Compound	Space group	System	Functional	Remark	Result
TaNb₂Se₆H₃	Cm, monoclinic	-	DFT-LDA	-	volume per atom 16.1 Å^3/atom
Zr₄PtC₂	Cmcm, orthorhombic	-	r2SCAN meta-GGA	-	DOS at the Fermi level (SOC included) 0.42 per eV per atom; cohesive energy including spin-orbit coupling 7.05 eV atom⁻¹
BeZnS₂	Pmn2₁, orthorhombic	-	OFR2	-	theoretical VBM–CBM gap 2.97 eV
CuCNH₂S₂	P2₁2₁2₁, orthorhombic	-	r2SCAN meta-GGA	-	average volume of copper atoms by Bader partitioning 13.9 Å^3; average volume of carbon atoms by Bader partitioning 8.4 Å^3; average volume of nitrogen atoms by Bader partitioning 15.0 Å^3; average volume of hydrogen atoms by Bader partitioning 3.2 Å^3; average volume of sulfur atoms by Bader partitioning 24.6 Å^3
cubic SrHg (110) on an orthorhombic Bi₂MoO₆ (100) substrate	-	-	r2SCAN+rVV10	this method failed a lab check: work of separation	ideal work of separation (W_sep) 1.73 J/m2
YInF₆	Fm3̄m, cubic	-	r2SCAN shifted to the HSE06 gap	-	refractive index extrapolated to infinite wavelength 1.37; electronic part of the relative permittivity (εel) 1.89; n(589 nm) 1.38; Abbe no. 88; energy at which direct absorption first reaches 1 per micrometre 8.83 eV; theoretical offset of the absorption onset above the band gap 0.53 eV
TaNb₄W₃	Pmna, orthorhombic	-	r2SCAN meta-GGA	-	per-atom electron population of the occupied Ta(5d) states 4.0; centroid of the occupied Ta 5d PDOS (EF = 0) -1.88 eV; per-atom electron population of the occupied Nb(4d) states 4.3; centroid of the occupied Nb 4d PDOS (EF = 0) -1.90 eV; per-atom electron population of the occupied W(5d) states 4.9; centroid of the occupied W 5d PDOS (EF = 0) -2.07 eV
HfSnSe₃	Pnma, orthorhombic	-	r2SCAN+rVV10	-	average volume of hafnium atoms by Bader partitioning 13.2 Å^3; average volume of tin atoms by Bader partitioning 26.5 Å^3; average volume of selenium atoms by Bader partitioning 31.5 Å^3
Ag₂ZnBr₄	I4̄, tetragonal	-	r2SCAN meta-GGA	-	mh* (harmonic average over directions) 1.284 mₑ
ScIr₂Ga₂	P4/mbm, tetragonal	-	r2SCAN meta-GGA	-	L* value 74; a* 3; CIELAB b* (+ yellow, − blue) -1; chroma (C*ab) 3
Mg₂Zr₂Ti	I4/mmm, tetragonal	neutral Mg vacancy defect (VMg), 65-site supercell, all Δμ = 0 relative to the elemental phases	r2SCAN meta-GGA	-	formation enthalpy 1.50 eV
C2/m CoGe(001) on I4mm Pb2ZrTiO6(110) [perovskite (100)]	-	-	r2SCAN+rVV10	-	shortest nearest-neighbor distance across the interface 1.84 angstrom
Tl₂ThTe₃	P2₁/m, monoclinic	-	r2SCAN+rVV10	-	magnetization M 0.00 μ_B/atom
Ba₄Zn₃Si₅	P6̄m2, hexagonal	-	r2SCAN meta-GGA	-	interband ε2 at 3 eV 8.8; interband ε2 at 5 eV 7.7
CaRhF₆	P312, trigonal	-	r2SCAN meta-GGA	-	ratio of bulk modulus to shear modulus 2.80; longitudinal wave velocity 4.30 km/s; transverse wave speed cT 2.11 km/s; average sound velocity 2.37 km/s; Debye temperature θD 291 K; κph,min 0.80 W/(m·K)
Y₆O	Pnma, orthorhombic	-	r2SCAN meta-GGA	metallic, and in good metals electrons carry most of the heat	ratio of bulk modulus to shear modulus 1.80; longitudinal wave velocity 4.41 km/s; transverse wave speed cT 2.49 km/s; average sound velocity 2.77 km/s; Debye temperature θD 272 K; κph,min 0.57 W/(m·K)